Computed values

Crystal & Symmetry & Case & Functional & Remark & Specific surface energy [J m⁻²] \\
\hline
Zr3Zn3N & Fd-3m & (211) surface & r2SCAN & - & 1.89 \\
CrMnAs (001) surface & P4/nmm, No. 129 & top layer Mn, then As & r2SCAN & - & 0.83 \\
Zr$_5$Al$_3$C (21-31) surface & P6$_3$/mcm, No. 193 & - & r2SCAN & - & 1.91 \\
Li2HgSiSe4 & I-42m & (100) surface, 11.4 Å film & LDA & doubtful: it includes the strain energy of another functional's geometry & 0.60 \\
Ir$_4$CuAl$_5$ (110) surface & P4/mmm, No. 123 & film 4.2 angstroms in thickness & SOGGA & doubtful: it includes the strain energy of another functional's geometry & 2.34 \\
SrLaCuTe$_3$ (010) surface & P2$_1$/m, No. 11 & film 4.4 angstroms in thickness & PET-OMat-S (machine-learned potential) & - & 0.35 \\
Hf$_3$GaN (010) surface & Cmcm, No. 63 & top layer half a plane of Ga, then 2 Hf & r2SCAN & - & 2.23 \\
Sc$_2$MgO (10-11) surface & R-3m, No. 166 & - & r2SCAN & - & 1.27 \\
RbMgMnCl6 & C2 & (100) surface, 13.0 Å film & HSE06 & - & 0.12 \\
Sm$_4$AsS$_3$ (101) surface & C2/m, No. 12 & - & r2SCAN & - & 0.70 \\
NaAgIn$_2$Se$_4$ (10-14) surface & R3m, No. 160 & - & r²SCAN+rVV10 & - & 0.46 \\
TiPd$_8$ (001) surface & I4/mmm, No. 139 & film 3.9 angstroms in thickness & MEAM (force field) & - & 1.99 \\
Hf$_2$TaW$_3$ (10-11) surface & P-3m1, No. 164 & - & r2SCAN & - & 2.62 \\
K$_3$Ta$_2$AsS$_{11}$ (010) surface & Cc, No. 9 & top layer half a plane of K, then S, half a plane of K and S & r2SCAN & - & 0.20 \\
Mn3InC & Pm-3m & (111) surface, ending in half a plane of C over Mn3In & r2SCAN & - & 1.64 \\
CoNi (011) surface & Pmma, No. 51 & - & PBEsol & - & 2.61 \\
GaF3 & R-3c & (01-12) surface, ending in half a plane of F over F and Ga & r2SCAN & - & 0.84 \\
Na$_5$InSe$_4$ (101) surface & Pbca, No. 61 & - & r²SCAN+rVV10 & - & 0.43 \\
yttrium oxyfluoride (YOF) & Pnma, No. 62 & (100) facet, top layer F, then Y & r2SCAN & - & 0.66 \\
ordered In$_{0.5}$Al$_{1.5}$NAs (11-20) surface & P3m1, No. 156 & film 9.1 angstroms in thickness & LDA & doubtful: it includes the strain energy of another functional's geometry & 0.45 \\
Fe$_3$CoNi$_6$ (010) surface & P2$_1$/m, No. 11 & film 4.0 angstroms in thickness & WC & doubtful: it includes the strain energy of another functional's geometry & 2.70 \\
LiBiF6 & R-3 & (0001) surface, ending in half a plane of Li over 3 F & r2SCAN & - & 0.32 \\
Ca$_2$BeN$_2$ (100) surface & I4/mmm, No. 139 & film 7.0 angstroms in thickness & PBEsol & - & 1.44 \\
K$_2$Na$_2$ThO$_4$ (001) surface & C2/m, No. 12 & film 7.1 angstroms in thickness & PBEsol & - & 0.30 \\